Simulation summary

Within Meep, on r2SCAN+U with the gap of HSE06, CaMo2O4 (Fd-3m) is found to have a WGP extinction ratio at 365 nm of 0.5 dB and a wire-grid polarizer transmittance at 365 nm of 95 %.